First-principles data

crystal; symmetry; functional; result; measured
ScCuZn; Amm2, orthorhombic; r2SCAN; "plasma frequency 3.49 eV; rms band velocity at the Fermi level 3.46 ×10⁵ m/s; interconnect figure of merit ρλ 15.0 ×10⁻¹⁶ Ω m²; min. plasma freq. 2.42 eV; largest principal plasma frequency 3.97 eV; best-axis ρλ 12.1 ×10⁻¹⁶ Ω m²"; -
SrPdSi; P2₁3, cubic; r2SCAN; "plasma frequency 2.58 eV; rms band velocity at the Fermi level 5.50 ×10⁵ m/s; interconnect figure of merit ρλ 41.1 ×10⁻¹⁶ Ω m²"; -
Y3Ag3Ge2Si; P-62m; r2SCAN; "plasma frequency 1.25 eV; rms band velocity at the Fermi level 3.59 ×10⁵ m/s; interconnect figure of merit ρλ 124 ×10⁻¹⁶ Ω m²; min. plasma freq. 0.82 eV; largest principal plasma frequency 1.83 eV; best-axis ρλ 62.3 ×10⁻¹⁶ Ω m²"; -
Sr₂MgAg₂; P4/mbm, tetragonal; r2SCAN; "plasma frequency 4.27 eV; rms band velocity at the Fermi level 5.89 ×10⁵ m/s; interconnect figure of merit ρλ 17.4 ×10⁻¹⁶ Ω m²; min. plasma freq. 3.93 eV; largest principal plasma frequency 4.43 eV; best-axis ρλ 16.4 ×10⁻¹⁶ Ω m²"; -
CaCu₂Si₂; I4/mmm, tetragonal; r2SCAN; "plasma frequency 5.96 eV; rms band velocity at the Fermi level 8.73 ×10⁵ m/s; interconnect figure of merit ρλ 12.3 ×10⁻¹⁶ Ω m²; min. plasma freq. 5.58 eV; largest principal plasma frequency 6.66 eV; best-axis ρλ 9.92 ×10⁻¹⁶ Ω m²"; -
Y₃Rh₂Ga₃; Cmcm, orthorhombic; r2SCAN; "plasma frequency 2.81 eV; rms band velocity at the Fermi level 3.36 ×10⁵ m/s; interconnect figure of merit ρλ 22.6 ×10⁻¹⁶ Ω m²; min. plasma freq. 1.90 eV; largest principal plasma frequency 3.81 eV; best-axis ρλ 12.8 ×10⁻¹⁶ Ω m²"; -
Ca₃Ni₂Ge₃; Cmcm, orthorhombic; r2SCAN; "plasma frequency 3.39 eV; rms band velocity at the Fermi level 3.63 ×10⁵ m/s; interconnect figure of merit ρλ 17.4 ×10⁻¹⁶ Ω m²; min. plasma freq. 2.55 eV; largest principal plasma frequency 4.57 eV; best-axis ρλ 10.3 ×10⁻¹⁶ Ω m²"; -
Nb₃Fe₈Al; P3m1, trigonal; r2SCAN; "plasma frequency 2.23 eV; rms band velocity at the Fermi level 1.84 ×10⁵ m/s; interconnect figure of merit ρλ 20.2 ×10⁻¹⁶ Ω m²; min. plasma freq. 2.20 eV; largest principal plasma frequency 2.25 eV; best-axis ρλ 19.9 ×10⁻¹⁶ Ω m²"; -
La2Pd2GeBi; P-6m2; r2SCAN; "plasma frequency 3.02 eV; rms band velocity at the Fermi level 3.84 ×10⁵ m/s; interconnect figure of merit ρλ 25.2 ×10⁻¹⁶ Ω m²; min. plasma freq. 1.34 eV; largest principal plasma frequency 3.58 eV; best-axis ρλ 19.4 ×10⁻¹⁶ Ω m²"; -
SrYbZn₂O₂S₂; P3m1, trigonal; r2SCAN; "plasma frequency 0.85 eV; rms band velocity at the Fermi level 1.55 ×10⁵ m/s; interconnect figure of merit ρλ 250 ×10⁻¹⁶ Ω m²; min. plasma freq. 0.46 eV; largest principal plasma frequency 0.98 eV; best-axis ρλ 181 ×10⁻¹⁶ Ω m²"; -
ordered Hf₀.₅Ti₀.₅N; P4/mmm, tetragonal; r2SCAN; "plasma frequency 7.82 eV; rms band velocity at the Fermi level 7.93 ×10⁵ m/s; interconnect figure of merit ρλ 6.53 ×10⁻¹⁶ Ω m²; min. plasma freq. 7.81 eV; largest principal plasma frequency 7.82 eV; best-axis ρλ 6.42 ×10⁻¹⁶ Ω m²"; -
Zr₂As; I4/mmm, tetragonal; r2SCAN; "plasma frequency 3.87 eV; rms band velocity at the Fermi level 4.29 ×10⁵ m/s; interconnect figure of merit ρλ 15.5 ×10⁻¹⁶ Ω m²; min. plasma freq. 2.81 eV; largest principal plasma frequency 4.31 eV; best-axis ρλ 13.0 ×10⁻¹⁶ Ω m²"; -
gold (Au); I4/mmm, tetragonal; r2SCAN; "plasma frequency 9.22 eV; rms band velocity at the Fermi level 14.8 ×10⁵ m/s; interconnect figure of merit ρλ 8.54 ×10⁻¹⁶ Ω m²; min. plasma freq. 9.10 eV; largest principal plasma frequency 9.46 eV; best-axis ρλ 7.97 ×10⁻¹⁶ Ω m²"; Au (Fm-3m): plasma energy = 9.02 eV (Drude fit to measurements, epsilon infinity taken as 1)
Y2Ni3RuAs4; P-4m2; r2SCAN; "plasma frequency 3.09 eV; rms band velocity at the Fermi level 5.04 ×10⁵ m/s; interconnect figure of merit ρλ 28.7 ×10⁻¹⁶ Ω m²; min. plasma freq. 2.79 eV; largest principal plasma frequency 3.23 eV; best-axis ρλ 25.5 ×10⁻¹⁶ Ω m²"; -
CaLaInGa; F4̄3m, cubic; r2SCAN; "plasma frequency 4.82 eV; rms band velocity at the Fermi level 6.36 ×10⁵ m/s; interconnect figure of merit ρλ 14.1 ×10⁻¹⁶ Ω m²"; -
V₁₂RuGa₃; Pmmm, orthorhombic; r2SCAN; "plasma frequency 2.32 eV; rms band velocity at the Fermi level 1.56 ×10⁵ m/s; interconnect figure of merit ρλ 15.6 ×10⁻¹⁶ Ω m²; min. plasma freq. 2.29 eV; largest principal plasma frequency 2.34 eV; best-axis ρλ 15.3 ×10⁻¹⁶ Ω m²"; -